Simulation summary

r2SCAN meta-GGA predicts that Fr2Th(AsO4)2 [I41/amd] has a field gradient Vzz (Fr) of 45.3 ×10²¹ V/m², a field gradient's asymmetry (Fr) of 0.80, a field gradient Vzz (Th) of -1.91 ×10²¹ V/m², a field gradient's asymmetry (Th) of 0.00, a quadrupole coupling size (Th) of 143 MHz and a highest NQR line (Th) of 43.0 MHz.